First-principles data

## CuAlTe2 (R-3m)
PET-OMAD-S (machine-learned potential) results
unit cell volume (hexagonal axes): 259.9 Å³
number of atoms in the cell: 12

## Ca-Ti compound CaTi₆₃ (Fmm2, no. 42)
PBEsol results
unit cell volume (Z = 4): 4324 Å³
volume per atom: 16.89 Å³

## double perovskite ReMgSr₂O₆
PET-OMat-S (machine-learned potential) results
unit cell volume: 253.2 Å³
number of formula units Z: 2

## P₄H₄F₈O₂ (C2, no. 5)
r²SCAN+rVV10 results
unit cell volume (36 atoms): 464.8 Å³
volume per atom: 12.91 Å³

## ordered Ge₀.₂₅Si₀.₇₅O₂ (C2, no. 5)
r2SCAN results
unit cell volume: 343.9 Å³
number of atoms in the cell: 24

## Mn2PSe (C2)
r²SCAN+rVV10 results
unit cell volume (16 atoms): 351.4 Å³

## francium hydride (Pm-3m, no. 221)
r²SCAN+rVV10 results
unit cell volume: 58.58 Å³
number of atoms in the cell: 2
volume per atom: 29.29 Å³

## Rh₆AlAg₂₄GdF₄₈ (P-1, no. 2)
r2SCAN results
unit cell volume: 1111 Å³
number of formula units Z: 1

## Zr-Rh-In compound Zr₃Rh₂In₃ (P-62m, no. 189)
r2SCAN results
unit cell volume (Z = 1): 160.2 Å³

## AuSbO (P-1)
r²SCAN+rVV10 results
unit cell volume: 1338 Å³
number of formula units Z: 24

## dirubidium telluride (Fm-3m, no. 225)
LDA results
unit cell volume: 567.2 Å³
number of formula units Z: 4
volume per atom: 47.27 Å³

## magnesium hafnium nitride MgHf₃N (Pm-3m, no. 221)
MS0 results
unit cell volume (5 atoms): 86.80 Å³

## Ni-Pt-Cu compound NiPtCu₃ (Imm2, no. 44)
r2SCAN results
unit cell volume: 121.1 Å³
number of formula units Z: 2

## vanadium zinc antimonide V₆ZnSb (Pm-3, no. 200)
r2SCAN results
unit cell volume: 113.0 Å³
number of formula units Z: 1

## AlGa₇Sb₂As₆ (R3, no. 146)
PBE results
unit cell volume (hexagonal axes): 1126 Å³
number of atoms in the cell: 48
volume per atom: 23.47 Å³

## strontium zinc gallium sulfide SrZnGa₂S₅ (P2₁2₁2₁, no. 19)
r2SCAN results
unit cell volume (Z = 8): 1684 Å³